When YCI [C2/m] is calculated with r2SCAN+rVV10, the conventional cell volume (12 atoms) is 294.6 Å³.

We ran r²SCAN on Rb2Cu2HfTe4 [C222] and found that its conventional cell volume (18 atoms) is 576.2 Å³.